Simulation summary

* La6Au5Zn (Immm): r2SCAN mean net atomic charge of La from Bader analysis 1.45 e, mean net atomic charge of Au from Bader analysis -1.56 e, mean net atomic charge of Zn from Bader analysis -0.88 e
* AuInGa (P4/nmm): r2SCAN shear modulus μ 22.5 GPa, Young's modulus 61.5 GPa, Poisson coefficient 0.37, mass per unit volume 9.92 g cm⁻³, incompressibility K 76.6 GPa, elastic anisotropy index Aᵁ 0.23
* SnAgSc (No. 189), electrons: r2SCAN + SOC (remark: The undoped crystal's own electrons and holes change the coefficient by 10 μV/K or more up to 10²¹ per cm³ at 300 K, up to 10²¹ at 600 K and up to 10²¹ at 900 K, and the second set's often at heavier doping and lower temperature too. Those values, of which some even have their sign reversed, hang on the overlap, and on giving electrons and holes the same relaxation time. r2SCAN can close a real gap. HSE06 gives these bands no gap) S (300 K, doping 1e+18 cm⁻³) -10 μV/K, S (300 K, doping 1e+19 cm⁻³) -10 μV/K, S (300 K, doping 1e+20 cm⁻³) -9 μV/K, S (300 K, doping 1e+21 cm⁻³) -5 μV/K
* BiIn2IrLa (No. 123): r2SCAN+rVV10 number of electrons in occupied 5s states per In atom 1.3, DOS-weighted average of E − E_F over occupied In 5s states -5.24 eV, number of electrons in occupied 5p states per In atom 1.7, number of electrons in occupied 6s states per Bi atom 1.8, DOS-weighted average of E − E_F over occupied Bi 6s states -10.23 eV, number of electrons in occupied 6p states per Bi atom 3.5
* AuAg2PSe4 (No. 31): r2SCAN calculated VBM–CBM gap 0.56 eV
* AlIrCoTi (No. 216): r2SCAN ratio of absorption cross-section to particle volume for a small sphere suspended in water at wavelengths of 400 to 700 nm 6.4 μm²/μm³, ratio of absorption cross-section to particle volume for a small sphere suspended in water at wavelengths of 700 to 1350 nm 4.6 μm²/μm³
* GdFe(CN)6·4H2O (Cmcm): r2SCAN+rVV10 energy above the convex hull 260 meV atom⁻¹, cohesive energy 4.94 eV atom⁻¹, mass per unit volume 2.35 g cm⁻³
* BiNiTm (No. 216): r2SCAN (remark: signs depend on the cell's orientation) piezoelectric coefficient d14 4.0 pC/N
* Sc2Se2S (Immm): r2SCAN phonon free energy F_ph(50 K) 33 meV atom⁻¹, phonon free energy F_ph(100 K) 30 meV atom⁻¹, phonon free energy F_ph(200 K) 13 meV atom⁻¹, phonon free energy F_ph(298 K) -15 meV atom⁻¹, phonon free energy F_ph(600 K) -142 meV atom⁻¹, phonon free energy F_ph(1000 K) -370 meV atom⁻¹
* Ti4C3P (No. 194): r2SCAN ⟨V_Bader⟩(Ti) 8.2 Å3, ⟨V_Bader⟩(C) 13.0 Å3, ⟨V_Bader⟩(P) 18.9 Å3
* vertical BiOI/WS2 heterostructure of monolayers: r2SCAN+rVV10 with HSE06 band edges (remark: this method failed a lab check: barrier for holes) valence-band offset (WS2 minus BiOI) 0.935 eV
* CuHfGe (No. 139): PBEsol + SOC dimensionless electron–phonon coupling (EPC) strength λ 0.18, share of the total EPC constant due to the three lowest-frequency phonon branches 23 %, superconducting critical temperature T_c 0.00 K, superconducting critical temperature T_c (anisotropic calculation) 0.00 K, electronic specific heat coefficient γ including electron-phonon enhancement 2.1 mJ/(K² mol of formula units), D(E_F) including both spins 0.26 per eV per atom
* LaS3H3 (No. 176): r2SCAN energy above the convex hull 0.0 meV atom⁻¹, cohesive energy 3.86 eV atom⁻¹, mass per unit volume 3.17 g cm⁻³
* Ca2CoSbO6 (P21/c): r2SCAN+U C11 266 GPa, C12 124 GPa, C13 108 GPa, C22 276 GPa, C23 112 GPa, C33 255 GPa
* Mn2Rh5SiB2 (P4/mbm): r2SCAN volume 12.2 Å^3/atom
* Au2RuLa8C (No. 2): r2SCAN lanthanum 5d density of states at the Fermi energy per eV per lanthanum atom 0.87, lanthanum 4f density of states at the Fermi energy per eV per lanthanum atom 0.079, ruthenium 4d density of states at the Fermi energy per eV per ruthenium atom 0.21, gold 5d density of states at the Fermi energy per eV per gold atom 0.082, carbon 2p density of states at the Fermi energy per eV per carbon atom 0.19
* CrCaLiF6 (No. 149): HSE06 calculated VBM–CBM gap 5.98 eV
* Ga3TlTe4S4 (No. 1): PET-OMat-S (machine-learned potential) E_f -0.09 eV atom⁻¹
* CuBa2PO (No. 11), at 300 K: r2SCAN a-axis lattice thermal conductivity 2.1 W/(m·K), b-axis lattice thermal conductivity 3.2 W/(m·K), lattice thermal conductivity κ_l in the c direction 2.3 W/(m·K)
* GaCd2AgSe4 (No. 121), at 300 K: r2SCAN+rVV10 lattice thermal conductivity (k_L) 1.6 W/(m·K), lattice contribution to thermal conductivity in the isotopically pure limit 1.6 W/(m·K), lattice thermal conductivity including grain-boundary scattering (100 nm grains) 0.98 W/(m·K), phonon thermal diffusivity 1.0 mm²/s, C_V per unit volume 1.50 MJ/(m³ K), heat-capacity-weighted anharmonic linewidth-to-frequency ratio in percent 3.8
* Be2Ge2AsP3 (No. 5): r2SCAN+rVV10 volume 17.9 Å^3/atom
* NaTlO2 (R-3m): HSE06 calculated VBM–CBM gap 1.87 eV
* Bi3LaCa3 (No. 198): r2SCAN+rVV10 E_f -1.15 eV atom⁻¹
* In3NSb2 (I-4m2): LDA average DOS within approximately ±0.2 eV of the Fermi level 0.314 states/eV per atom